Calculations on Si2(CN2)N2 (C2, #5) with r2SCAN+rVV10 yield a density ρ of 2.32 g/cm^3 and an atomization energy per atom of 6.03 eV/atom. With r2SCAN+rVV10, we obtain for beta-BaZn2As2 a density ρ of 6.13 g/cm^3, an E_hull (compound itself excluded from the hull) of 27 meV atom⁻¹, an atomization energy per atom of 3.16 eV/atom and a total DOS at the Fermi energy of 0.01 per eV per atom.